First-principles data

Task: estimate the DFT (r2SCAN) result for a (010) slab of monoclinic Be1 Cu1 Ga1 Se3 (Cc, no. 9) (remark: on (010), nearest to Ga and Se).
Answer: r2SCAN H2(g) dissociative chemisorption barrier 1.081 eV, H2 dissociation TS energy (r2SCAN) 1.08 eV and r2SCAN dissociative adsorption energy of H2 (adjacent fragments) 0.23 eV

Task: estimate the DFT (r2SCAN) result for a (010) slab of monoclinic Cu2GeS3 (remark: on (010), next to Ge and S).
Answer: r2SCAN H2(g) dissociative chemisorption barrier 0.938 eV, r2SCAN dissociative adsorption energy of H2 (adjacent fragments) -0.34 eV and H2 dissociation TS energy (r2SCAN) 0.94 eV

Q: What does DFT (r2SCAN) give for the (001) surface of HfSiSe (P4/nmm) (remark: on (001), next to Hf and Se)?
A: The r2SCAN H2(g) dissociative chemisorption barrier is 2.19 eV, the H2 dissociation TS energy (r2SCAN) is 2.19 eV and the r2SCAN dissociative adsorption energy of H2 (adjacent fragments) is 1.93 eV.